Sc2MoN4 (P2/c) was studied in r2SCAN, where its volume of the conventional unit cell (Z = 2) equals 170.0 Å³.
YGaGe (P3m1) was studied in r2SCAN, where its volume of the conventional unit cell (Z = 1) equals 63.09 Å³ and its volume per atom equals 21.03 Å³.
SnGe₃Se₃Te (R3m) was studied in HSE06, where its volume of the conventional unit cell (hexagonal axes, 24 atoms) equals 612.4 Å³.
Within PET-OMAD-S+D3(BJ) (machine-learned potential), Ba₂SrCl₆ (P6̄2m) is found to have a volume of the conventional unit cell (9 atoms) of 232.0 Å³ and a volume per atom of 25.77 Å³.
ZnTe (F4̄3m) was studied in bond-order (force field), where its volume of the conventional unit cell (Z = 4) equals 219.1 Å³.
Within PET-OMat-S (machine-learned potential), B₄PAsSb₂ (Pmm2) is found to have a volume of the conventional unit cell (8 atoms) of 123.9 Å³.
SiS (Cmcm) was studied in r2SCAN, where its volume of the conventional unit cell equals 186.4 Å³ and its number of atoms in the cell equals 8.
MgO (Fm-3m) was studied in PBE+D4, where its volume of the conventional unit cell (Z = 4) equals 77.12 Å³.